DFT results

Within r2SCAN+rVV10, Tl2PtCl6(3 3 1) (Fm-3m, cubic) (2 Cl (out of TlCl3) termination above TlCl (out of TlCl3) and Pt) is found to have a filled surface states above valence top of 0.15 eV and a tensile surface stress averaged over directions of 0.1 N/m.

Ba2TiO4(0 1 1) (P21/c, monoclinic) (O termination above O and Ba) was studied in r2SCAN, where its filled surface states above valence top equals 0.46 eV, its empty surface states below conduction bottom equals 1.07 eV and its tensile surface stress averaged over directions equals 0.1 N/m.

The (110) surface of BaNb2O6 (C2221) (ending in NbO2 over BaNbO3) was studied in r2SCAN, where its filled surface states above valence top equals 0.70 eV and its tensile surface stress averaged over directions equals -0.4 N/m.

BaVAs2O8(0 1 0) (P21/c, monoclinic) (O termination above O, As and O) was studied in r2SCAN+U, where its filled surface states above valence top equals 0.26 eV, its empty surface states below conduction bottom equals 0.17 eV and its tensile surface stress averaged over directions equals 0.3 N/m.